Simulation summary

| formula | symmetry | case | method | remark | result |
|---|---|---|---|---|---|
| Al6CoSr | P4/mmm | - | DFT-r2SCAN | metallic, and in good metals electrons carry most of the heat | electronic thermal conductivity κ_e at room temperature estimated using the Wiedemann-Franz law 47 W/m·K; ratio of bulk to shear moduli (K/G) 1.56; longitudinal wave speed c_L 6.57 km s⁻¹; transverse speed of sound 3.86 km s⁻¹; Debye velocity 4.28 km s⁻¹; θ_Debye 478 K; κ_min 1.1 W/m·K |
| TmPm3S6 | R-3 | - | r²SCAN+rVV10 | - | effective mass of electrons in the (001) plane 2.2 m_0; electron effective mass m_e* along the c direction 1.2 m_0 |
| titanite-type NaTiO5P | - | - | DFT-r2SCAN | - | vibrational free energy at 50 K 84 meV atom⁻¹; vibrational free energy at 100 K 83 meV atom⁻¹; vibrational free energy at 200 K 75 meV atom⁻¹; vibrational free energy at 298 K 61 meV atom⁻¹; vibrational free energy at 600 K -14 meV atom⁻¹; vibrational free energy at 1000 K -167 meV atom⁻¹ |
| magnesium orthogermanate | Imma | substitutional aluminum on the germanium site (Al_{Ge}), growth conditions giving the lowest defect formation energy | r²SCAN with HSE06 band edges | further charges may be stable | formation energy at the VBM for charge state 0 1.43 eV; formation energy at the VBM for charge state -1 3.22 eV |
| Rh2Co | C2/m | +0.75% uniaxial strain along [010] | PBEsol+DMFT | - | largest paramagnetic-state d-shell local moment at long times 0.968 Bohr magnetons; max. instantaneous d moment 1.735 Bohr magnetons; QP mass enhancement 1.910 |
| BiFrTe2 | R-3m | - | r²SCAN+rVV10 shifted to the HSE06 gap | - | static index of refraction (electronic only) 3.29; high-frequency dielectric constant 10.8; index of refraction at 589 nm 4.66; Δn (long-wavelength limit) 0.338; refractive-index anisotropy at 589 nm 1.229; absorption threshold for vertical transitions at α = 1 μm⁻¹ 1.83 eV |
| ordered Sr0.5Ca0.5Si | Pmc21 | - | DFT-r2SCAN | - | 4d-projected local density of states at the Fermi level per eV per strontium atom 0.43; 3d-projected local density of states at the Fermi level per eV per calcium atom 0.28; 3p-projected local density of states at the Fermi level per eV per silicon atom 0.14 |
| In4Ag2Sc3 | C2/m | - | DFT-r2SCAN | - | 3d-projected local density of states at the Fermi level per eV per scandium atom 0.95; 4d-projected local density of states at the Fermi level per eV per silver atom 0.062; 5s-projected local density of states at the Fermi level per eV per indium atom 0.024; 5p-projected local density of states at the Fermi level per eV per indium atom 0.29 |